DFT results

- cubic VCaO₃: r²SCAN (remark: doubtful) cell volume (Z = 1) 54.26 Å³
- Cu2GeSe3 in Cc: r²SCAN unit cell volume (Z = 4) 517.7 Å³
- In₂CdGeN₄ in I4̄2m, no. 121: HSE06 cell volume V 227.5 Å³, number of atoms in the cell 16, volume per atom 14.22 Å³
- MoRu3Si2 in P4/mmm: PET-OMat-S (machine-learned potential) cell volume V (6 atoms) 79.87 Å³
- CuIr₄Re₃ in P6̄m2, no. 187: r²SCAN cell volume 112.7 Å³, number of atoms in the cell 8
- Zr₃O₅ in C2/c, no. 15: PBEsol volume of the unit cell (32 atoms) 414.8 Å³, volume per atom 12.96 Å³
- Hf5As5O2 in C2/m: PBE cell volume V 420.0 Å³, number of atoms in the cell 24
- SrO₂ in I4/mmm, no. 139: r²SCAN volume of the unit cell (Z = 2) 83.52 Å³, volume per atom 13.92 Å³
- B20 NiSi: r²SCAN unit cell volume 88.96 Å³, number of atoms in the cell 8
- Al2PSb in R3m: r2SCAN+SOC volume of the unit cell (hexagonal axes) 594.2 Å³, number of atoms in the cell 24
- Cr₂OF₃ in C2, no. 5: r2SCAN+U unit-cell volume 139.6 Å³, number of formula units Z 2, volume per atom 11.63 Å³
- In2Al3As3P2 in Imm2: MACE-MPA-0 (machine-learned potential) cell volume V 486.7 Å³, number of formula units Z 2